{"formula": "Ta2ON2", "sg": "Imm2", "xc": "DFT-r2SCAN", "volume of the conventional unit cell (20 atoms) [Å³]": 227.8}
{"formula": "LiPbAuS2", "sg": "P2/c", "xc": "DFT-r2SCAN", "unit cell volume [Å³]": 225.0, "number of atoms in the cell": 10, "volume per atom [Å³]": 22.50}
{"formula": "CdIn4P4Se", "sg": "R3m", "xc": "r2SCAN+D3(BJ)-ATM", "cell volume V (hexagonal axes, Z = 3) [Å³]": 780.8}
{"formula": "HfTiTaN3", "sg": "P-3m1, No. 164", "xc": "DFT (LDA)", "cell volume (12 atoms) [Å³]": 122.2}
{"formula": "LiFeAs2O7", "sg": "P2_1, No. 4", "xc": "r2SCAN+U", "cell volume V [Å³]": 283.1, "number of atoms in the cell": 22, "volume per atom [Å³]": 12.87}
{"formula": "Mg3CdTe4", "sg": "P-43m, No. 215", "xc": "revPBE+D3(BJ)", "unit-cell volume [Å³]": 263.2, "number of formula units Z": 1}
{"formula": "Sn2Si3Ge4C", "sg": "P3m1, No. 156", "xc": "SevenNet-l3i5 (machine-learned potential)", "volume of the conventional unit cell [Å³]": 223.1, "number of atoms in the cell": 10}
{"formula": "Pb3CdSe4", "sg": "C2/m", "xc": "PET-OMAD-S (machine-learned potential)", "unit cell volume [Å³]": 428.2, "number of formula units Z": 2}
{"formula": "TiIr2In", "sg": "P4/mmm, No. 123", "xc": "rMS-RPBEl", "conventional cell volume [Å³]": 62.96, "number of atoms in the cell": 4}
{"formula": "AcOBr", "sg": "P4/nmm, No. 129", "xc": "r2SCAN+rVV10", "volume of the conventional unit cell [Å³]": 138.1, "number of atoms in the cell": 6}
{"formula": "Zr3PtCu2Al3", "sg": "P-62m, No. 189", "xc": "DFT-PBEsol", "unit-cell volume (9 atoms) [Å³]": 149.6}
{"formula": "ZrTiIr", "sg": "Imma", "xc": "DFT-r2SCAN", "volume of the conventional unit cell (Z = 4) [Å³]": 210.3}
{"formula": "Ba2HFCl2", "sg": "P-4m2, No. 115", "xc": "DFT-PBEsol", "cell volume [Å³]": 133.6, "number of formula units Z": 1}
{"formula": "MoSSe", "sg": "P3m1, No. 156", "xc": "DFT (LDA)", "volume of the unit cell [Å³]": 53.52, "number of formula units Z": 1}
{"formula": "PdZn3", "sg": "P6_3/mmc, No. 194", "xc": "DFT-HSE06", "volume of the conventional unit cell (8 atoms) [Å³]": 114.3}
{"formula": "TaNbN2", "sg": "Imm2", "xc": "DFT-PBE", "cell volume V [Å³]": 87.50, "number of formula units Z": 2}
{"formula": "GaAlNSb", "sg": "P3m1, No. 156", "xc": "vdW-DF-cx", "unit cell volume (4 atoms) [Å³]": 74.51}
{"formula": "Cd2Ru3O8", "sg": "C2/m, No. 12", "xc": "HSEsol", "remark": "doubtful", "volume of the unit cell (26 atoms) [Å³]": 303.9}
{"formula": "Cs3FeI5", "sg": "I4/mcm, No. 140", "xc": "r2SCAN+U+rVV10", "cell volume V [Å³]": 1653, "number of formula units Z": 4}
{"formula": "MgTiNi2Bi2", "sg": "I-42d, No. 122", "xc": "DFT-r2SCAN", "volume of the conventional unit cell [Å³]": 455.3, "number of atoms in the cell": 24}
{"formula": "Ca10N4SeS3", "sg": "P1, No. 1", "xc": "DFT-PBEsol", "unit cell volume [Å³]": 366.7, "number of formula units Z": 1}
{"formula": "GeSi5", "sg": "Imm2", "xc": "PET-OMat-S (machine-learned potential)", "volume of the unit cell [Å³]": 250.6, "number of atoms in the cell": 12}
{"formula": "HfTiSe2Te2", "sg": "P3m1, No. 156", "xc": "r2SCAN+D3(BJ)", "cell volume (12 atoms) [Å³]": 313.9}
{"formula": "CuGeIn2O5", "sg": "P3m1, No. 156", "xc": "r2SCAN+rVV10", "unit cell volume [Å³]": 110.0, "number of atoms in the cell": 9, "volume per atom [Å³]": 12.22}